Computed values

- Cu3Au-type VPt3, uniaxial strain ∥ [001]: +3%: PBEsol+DMFT electronic heat capacity coefficient γ 44.16 mJ/(mol K²)
- Co1 In5 Pd4 (space group P4/mmm): PBEsol+DMFT electronic heat capacity coefficient γ 18.64 mJ/(mol K²)
- Nb2 Re1 S3 Se3 (space group P3m1): PBEsol+DMFT electronic heat capacity coefficient γ 23.517 mJ/(mol K²)
- Nb1 V3 (space group P4/mmm): PBEsol+DMFT electronic heat capacity coefficient γ 22.840 mJ/(mol K²) [experiment: Nb0.25V0.75 (alloy, Im-3m): Sommerfeld coefficient = 8.8 mJ/(mol K²)]
- Co1 Fe2 Mn3 (space group P2/m), at p = 12 GPa: PBEsol+DMFT electronic heat capacity coefficient γ 34.074 mJ/(mol K²)
- Au5 Ru1 (space group Cmmm): PBEsol+DMFT electronic heat capacity coefficient γ 25.554 mJ/(mol K²)
- Co1 Mo1 Rh2 (space group I4/mmm), (100)-oriented surface, film thickness 5.6 Å: PBEsol+DMFT electronic heat capacity coefficient γ 82.72 mJ/(mol K²)
- Co4 Hf8 Sb1 Sn3 (space group Cm): PBEsol+DMFT electronic heat capacity coefficient γ 35.81 mJ/(mol K²)
- TiVRu2Si4 (space group P4/mmm), on the lattice of TiVNi2Si4: PBEsol+DMFT electronic heat capacity coefficient γ 22.352 mJ/(mol K²)
- Ni2 Pt2 W1 (space group C2/m): PBEsol+DMFT electronic heat capacity coefficient γ 9.585 mJ/(mol K²)
- Ge2 Ni1 Pd1 Pt2 (space group P3m1), uniaxial strain ∥ [1-100]: -1.5%: PBEsol+DMFT electronic heat capacity coefficient γ 5.442 mJ/(mol K²)
- Hf1 Mo1 Pt1 S6 (space group P3m1): PBEsol+DMFT electronic heat capacity coefficient γ 6.003 mJ/(mol K²)
- Al1 Ni7 (space group I4/mmm), (100)-oriented surface, film thickness 5.2 Å: PBEsol+DMFT electronic heat capacity coefficient γ 177.76 mJ/(mol K²)
- Ba2 Cu1 O3 (space group Immm), uniaxial strain ∥ [001]: +1%: PBEsol+DMFT electronic heat capacity coefficient γ 2.016 mJ/(mol K²)
- FeGeAl (space group I4mm): PBEsol+DMFT electronic heat capacity coefficient γ 25.275 mJ/(mol K²)
- La1 Ni3 Si1 (space group P4mm): PBEsol+DMFT electronic heat capacity coefficient γ 11.405 mJ/(mol K²)
- Cr3 Fe5 (space group Cmmm), -2% equibiaxial strain in (001): PBEsol+DMFT electronic heat capacity coefficient γ 50.448 mJ/(mol K²)
- Ir2 Nb3 Ti3 (space group Pmm2): PBEsol+DMFT electronic heat capacity coefficient γ 18.600 mJ/(mol K²)
- Ag1 Co1 Ni1 (space group I4mm): PBEsol+DMFT electronic heat capacity coefficient γ 102.99 mJ/(mol K²)
- Co3 Ni1 (space group P63/mmc), under uniaxial strain of -2.4% in the [1-100] direction, other dimensions fixed: PBEsol+DMFT electronic heat capacity coefficient γ 77.28 mJ/(mol K²)
- Si2 Ta2 V1 (space group P4/mbm): PBEsol+DMFT electronic heat capacity coefficient γ 10.735 mJ/(mol K²)
- Co3 Fe1 Sc4 (space group Fmmm): PBEsol+DMFT electronic heat capacity coefficient γ 12.656 mJ/(mol K²)
- VS2 (space group R-3m), on the lattice of NbS2: PBEsol+DMFT electronic heat capacity coefficient γ 18.480 mJ/(mol K²)
- Pt1 S8 Sn2 V1 (space group P2/m): PBEsol+DMFT electronic heat capacity coefficient γ 26.50 mJ/(mol K²)